DFT results

Formula & Symmetry & Method & Remark & Magnetic moment per formula unit [μB] \\
\hline
LaCo3NiB & P6/mmm, No. 191 & PBE & another spin order may be lower & 2.12 \\
Li2CrH4 & I4/mmm, No. 139 & r²SCAN & - & 4.00 \\
Mg3ZnTe4 & Pmn21, No. 31 & r²SCAN & - & 0.00 \\
LiBaI3 & Pm-3m, No. 221 & r²SCAN & - & 0.00 \\
Cs3RbPb2Sn2 & P23 & r²SCAN+rVV10 & - & 0.00 \\
Li4O(O2) & P-6m2, No. 187 & r²SCAN & - & 0.00 \\
Mn2ZrWO8 & Amm2 & PBE & another spin order may be lower & 8.00 \\
Cu3NiCr8S16 & R3m, No. 160 & r²SCAN & - & 19.44 \\
L21 Ni2TiGa & - & r²SCAN+rVV10 & - & 0.00 \\
Pb2BrCl3 & Pmn21 & r²SCAN+rVV10 & - & 0.00 \\
Hg5Se4S & P3m1, No. 156 & r²SCAN+rVV10 & - & 0.00 \\
LaNiIO6 & P312, No. 149 & r²SCAN & - & 0.00 \\
MgRhF6 & R-3, No. 148 & r²SCAN & the magnetic order is undecided & 1.00 \\
Li2ZrN2 & P-3m1, No. 164 & r²SCAN+rVV10 & - & 0.00 \\
alpha-MoO3 & - & r²SCAN+D4 & - & 0.00 \\
antiperovskite Co3GaN & - & PBEsol & - & 2.36 \\
NH4FeSe2 & C2/m & r²SCAN+rVV10 & - & 0.00 \\
Cs2O & Pbcn, No. 60 & r²SCAN+rVV10 & - & 0.00 \\
full-Heusler Fe2VAl & - & r²SCAN & - & 0.00 \\
Li2MoBr6 & R-3, No. 148 & r²SCAN+rVV10 & - & 2.00 \\
NaMg3Pt2Ga2 & P3m1, No. 156 & r²SCAN & - & 0.00 \\
MnIr2Sn & Fm-3m, No. 225 & AM05 & another spin order may be lower & 4.91 \\
Ca4AuZn2 & I4/mmm & r²SCAN & - & 0.00 \\
Li5CoN2 & Pmmm, No. 47 & r²SCAN & - & 0.00 \\